Cd2GeS4 (I-42m); DFT-PBEsol; volume of the unit cell 342.8 Å³; number of atoms in the cell 14; volume per atom 24.49 Å³
VCu7 (Fm-3m); HISS; unit cell volume 405.9 Å³; number of atoms in the cell 32